Within r²SCAN+U, α-manganese pyrovanadate is found to have a stiffness coefficient c24 of -3.6 GPa, a stiffness coefficient c25 of -5.6 GPa, a stiffness coefficient c26 of -5.2 GPa, a stiffness coefficient c34 of 2.1 GPa, a stiffness coefficient c35 of -6.0 GPa and a stiffness coefficient c36 of -1.9 GPa.
Sn3AsTeS (space group No. 11) was studied in r²SCAN+rVV10, where its stiffness coefficient c46 equals -0.9 GPa.